Simulation summary

| formula | space group | method | result |
|---|---|---|---|
| Ga3AlO6 | R-3 | r2SCAN meta-GGA | stiffness coefficient c11 431 GPa; stiffness coefficient c12 182 GPa; stiffness coefficient c13 134 GPa; stiffness coefficient c33 404 GPa; stiffness coefficient c44 96.9 GPa; stiffness coefficient c14 -20.9 GPa |
| TcBr₂ | C2/m | r2SCAN+rVV10 | stiffness coefficient c46 5.6 GPa |
| La4RhAg2In | R-3m | r2SCAN meta-GGA | stiffness coefficient c11 65.7 GPa; stiffness coefficient c12 64.3 GPa; stiffness coefficient c13 44.4 GPa; stiffness coefficient c33 109 GPa; stiffness coefficient c44 20.3 GPa; stiffness coefficient c14 1.7 GPa |
| Ru₃MoSc₂ | Cmmm | r2SCAN meta-GGA | stiffness coefficient c44 84.8 GPa; stiffness coefficient c55 76.3 GPa; stiffness coefficient c66 113 GPa |
| CsDy(C₂O₄)(SO₄)·H₂O | P2₁/c | r2SCAN+rVV10 | stiffness coefficient c11 62.8 GPa; stiffness coefficient c12 24.3 GPa; stiffness coefficient c13 29.6 GPa; stiffness coefficient c22 92.9 GPa; stiffness coefficient c23 28.0 GPa; stiffness coefficient c33 61.5 GPa |
| C8H10Cl2O2Ru | P-1 | r2SCAN+rVV10 | stiffness coefficient c24 -0.6 GPa; stiffness coefficient c25 -0.6 GPa; stiffness coefficient c26 2.3 GPa; stiffness coefficient c34 -2.8 GPa; stiffness coefficient c35 -1.3 GPa; stiffness coefficient c36 1.9 GPa |
| FeTeCl7 | P1 | r2SCAN+U+rVV10 | stiffness coefficient c11 19.1 GPa; stiffness coefficient c12 8.5 GPa; stiffness coefficient c13 7.3 GPa; stiffness coefficient c22 19.6 GPa; stiffness coefficient c23 7.3 GPa; stiffness coefficient c33 20.4 GPa |
| Co₄YbP₁₂ | Im3̄ | r2SCAN meta-GGA | stiffness coefficient c11 318 GPa; stiffness coefficient c12 65.0 GPa; stiffness coefficient c44 105 GPa |
| La4NiPt | P21/m | r2SCAN meta-GGA | stiffness coefficient c11 50.6 GPa; stiffness coefficient c12 25.1 GPa; stiffness coefficient c13 34.9 GPa; stiffness coefficient c22 50.8 GPa; stiffness coefficient c23 29.6 GPa; stiffness coefficient c33 94.3 GPa |
| CuPt₂Ta | Pmmn | r2SCAN meta-GGA | stiffness coefficient c11 402 GPa; stiffness coefficient c12 137 GPa; stiffness coefficient c13 201 GPa; stiffness coefficient c22 471 GPa; stiffness coefficient c23 165 GPa; stiffness coefficient c33 414 GPa |
| GaZnMg₆Ba₂ | R3̄m | r2SCAN meta-GGA | stiffness coefficient c11 57.3 GPa; stiffness coefficient c12 16.1 GPa; stiffness coefficient c13 18.9 GPa; stiffness coefficient c33 54.8 GPa; stiffness coefficient c44 26.3 GPa; stiffness coefficient c14 -4.2 GPa |
| Al₅Ir₄Mn | P4/mmm | r2SCAN meta-GGA | stiffness coefficient c11 390 GPa; stiffness coefficient c12 102 GPa; stiffness coefficient c13 142 GPa; stiffness coefficient c33 245 GPa; stiffness coefficient c44 139 GPa; stiffness coefficient c66 130 GPa |